With HSE06@PBE, we obtain for wurtzite Si0.5Ge0.5 (P6_3mc, #186) (-0.8% biaxial strain in the (0001) plane) a theoretical smallest direct gap of 1.228 eV.